Calculated properties

Q: What does r2SCAN+rVV10 shifted to the HSE06 gap give for C3H7NO5 (P21/c, No. 14)?
A: The refractive index at 589 nm (at 19° from a) is 1.50, the refractive index at 589 nm (along b) is 1.62 and the refractive index at 589 nm (at 14° from c) is 1.68.

Task: estimate the r2SCAN+rVV10 result for Fm-3m Ag(110) on C2/c MgGeO3(010), fit 2 (remark: this method failed a lab check: work of separation).
Answer: work of separation 0.755 J/m²

Q: What does r²SCAN give for ScTa(PO4)2(SO4) (Cc)?
A: The electrons per atom (filled shells, S 3p) is 1.2, the band centre from the valence band top (filled shells, S 3p) is -7.01 eV, the electrons per atom (filled shells, O 2p) is 4.9 and the band centre from the valence band top (filled shells, O 2p) is -3.20 eV.

Task: estimate the r²SCAN result for Mg2GaPN4 (Pmn21, No. 31).
Answer: mean on site force constant (Mg) 201 N/m, mean on site force constant (Ga) 279 N/m, mean on site force constant (P) 690 N/m and mean on site force constant (N) 345 N/m

Q: What does r2SCAN+SOC give for holes in LiSr2Si3 (Fddd) (remark: The undoped crystal's own electrons and holes change the coefficient by 10 μV/K or more up to 10²⁰ per cm³ at 300 K, up to 10²⁰ at 600 K and up to 10²¹ at 900 K, and the second set's often at heavier doping and lower temperature too. Those values, of which some even have their sign reversed, hang on the gap, and on giving electrons and holes the same relaxation time. r2SCAN usually makes a gap too narrow. HSE06 gives these bands no gap)?
A: The Seebeck coefficient at 600 K (doping 1e+18 per cm³) is -20 μV/K, the Seebeck coefficient at 600 K (doping 1e+19 per cm³) is -15 μV/K, the Seebeck coefficient at 600 K (doping 1e+20 per cm³) is 36 μV/K and the Seebeck coefficient at 600 K (doping 1e+21 per cm³) is 66 μV/K.

Task: estimate the r²SCAN result for MgHgSi2P4 (I-4, No. 82).
Answer: vibrational free energy (50 K) 51 meV/atom, vibrational free energy (100 K) 48 meV/atom, vibrational free energy (200 K) 35 meV/atom, vibrational free energy (298 K) 13 meV/atom, vibrational free energy (600 K) -94 meV/atom and vibrational free energy (1000 K) -292 meV/atom

Task: estimate the PBEsol result for Ta3Ag (Cmmm, No. 65) (P = 8 GPa).
Answer: volume 16.7 Å³ per atom

Task: estimate the HSE06+SOC result for electrons in TiS2 (P63mc).
Answer: Seebeck coefficient at 300 K (doping 1e+18 per cm³) -690 μV/K, Seebeck coefficient at 300 K (doping 1e+19 per cm³) -492 μV/K, Seebeck coefficient at 300 K (doping 1e+20 per cm³) -294 μV/K and Seebeck coefficient at 300 K (doping 1e+21 per cm³) -105 μV/K

Q: What does HSE06 give for NaLi2AgI4 (Ama2)?
A: The energy relative to the I-42m order is -0.991 meV/atom.

Task: estimate the HSE06 result for a neutral strontium monovacancy in SrCa3Zn2 (P4mm, No. 99) (24-atom simulation cell, with respect to the elemental phases) (remark: doubtful: it includes the strain energy of another functional's geometry).
Answer: formation energy 1.44 eV

Task: estimate the DD-r2SCANH result for silicon dioxide (Pn-3m, No. 224).
Answer: excess of the least direct gap over the band gap by DD-r2SCANH 0.60 eV

Q: What does SevenNet-l3i5+D3(BJ) (machine-learned potential) give for Ba4Zr3O10 (I4/mmm, No. 139)?
A: The volume is 16.0 Å³ per atom.